Calculated properties

tetragonal Ta2RhPt (P4/mmm) / DFT-r2SCAN / Re εr at 633 nm wavelength 4.2 / ε2 at 633 nm 32